Within r²SCAN, harmonic, at constant volume, AlSc4N3 (P63/mmc, No. 194) is found to have a harmonic heat capacity C_V at 298 K (r2SCAN) of 157.6 J/(mol K). Sc3CoO6 (R-3, No. 148) was studied in r²SCAN, harmonic, at constant volume, where its harmonic heat capacity C_V at 298 K (r2SCAN) equals 183 J/(mol K). Within r²SCAN, harmonic, at constant volume, BiMgSrH (P4/nmm, No. 129) (element: H) is found to have a harmonic heat capacity C_V at 298 K (r2SCAN) of 80.8 J/(mol K). Within r²SCAN, harmonic, at constant volume, GaSr2LiAs2F2 (P-4m2, No. 115) is found to have a harmonic heat capacity C_V at 298 K (r2SCAN) of 182.4 J/(mol K). Within r²SCAN, harmonic, at constant volume, Ta3Lu2N4 (P63/mmc, No. 194) is found to have a harmonic heat capacity C_V at 298 K (r2SCAN) of 180.0 J/(mol K). Within r²SCAN+rVV10, harmonic, at constant volume, ZnHoAsO (R-3m, No. 166) is found to have a harmonic heat capacity C_V at 298 K (r2SCAN) of 89.6 J/(mol K). CaC2-type LaC2 was studied in r²SCAN, harmonic, at constant volume, where its harmonic heat capacity C_V at 298 K (r2SCAN) equals 58.5 J/(mol K). Ni4CuSe8 (F-43m, No. 216) was studied in r²SCAN, harmonic, at constant volume, where its harmonic heat capacity C_V at 298 K (r2SCAN) equals 303 J/(mol K).